Simulation summary

Within PBEsol on HSE06 bands + spin-orbit coupling, MoSTe (space group R3m) (+2% biaxial strain in the (0001) plane) is found to have an isotropically averaged hole mobility (T = 300 K) of 148.1 cm²/(V s) and an average hole drift mobility in the plane of strain at 300 K of 200.1 cm²/(V s).
ordered Ga0.5Al0.5N (space group P-4m2) (+1.6% biaxial strain in the (001) plane) was studied in PBEsol on HSE06 bands + spin-orbit coupling (remark: doubtful), where its isotropically averaged hole mobility (T = 300 K) equals 50.47 cm²/(V s) and its average hole drift mobility in the plane of strain at 300 K equals 50.04 cm²/(V s). Experiment gives Ga0.5Al0.5N (alloy, wurtzite, P63mc) a hole mobility of 2.7 cm²/(V s) (film, 2.2e+17 carriers per cm³, p-type, Mg-doped, on AlN/sapphire template).